Calculated properties

[r²SCAN] In₅C₃N (P6₃mc): unit-cell volume (Z = 2) = 301.8 Å³
[PBE] TaVN₂ (P6̄): unit-cell volume (Z = 3) = 125.7 Å³, volume per atom = 10.47 Å³
[MACE-MPA-0 (machine-learned potential)] RhCo₁₁ (Pmm2): volume of the conventional unit cell = 135.2 Å³, number of atoms in the cell = 12, volume per atom = 11.26 Å³
[r²SCAN] Mg₂CoNi₃ (P6₃/mmc): unit cell volume (12 atoms) = 155.0 Å³
[PET-MAD-S 1.6 (machine-learned potential)] Fr₂PIBr₄ (I4mm): unit cell volume (Z = 2) = 650.8 Å³
[r²SCAN] TiMoP₂ (Imm2): cell volume V = 118.0 Å³, number of formula units Z = 2
[r²SCAN+rVV10] BiPtTe (P2₁3): cell volume = 299.4 Å³, number of formula units Z = 4
[r²SCAN+rVV10] Be₅Te₃Se₂ (C2): volume of the conventional unit cell (20 atoms) = 405.0 Å³
[r²SCAN+rVV10] Cs₃AuO (R3c): volume of the conventional unit cell (hexagonal axes, 30 atoms) = 1081 Å³
[r²SCAN] K₈Na₂S₅ (I4/m): volume of the conventional unit cell = 947.1 Å³, number of atoms in the cell = 30
[HSE06] ZrAgInSn (Pmmm): unit cell volume = 83.85 Å³, number of formula units Z = 1
[r²SCAN] Sc3TaRu4 (Im-3m): unit cell volume (Z = 2) = 255.8 Å³, volume per atom = 15.99 Å³